Simulation summary

| Formula | Symmetry | Theory | Result |
|---|---|---|---|
| silver(I) disulfate (Ag2S2O7) | P-1 | DFT-HSE06 | calculated band gap 4.45 eV |
| V4ZnAlN2 | P-6m2 | DFT-r2SCAN | log moment slope with log volume 3.56; hydrostatic bulk modulus 171 GPa |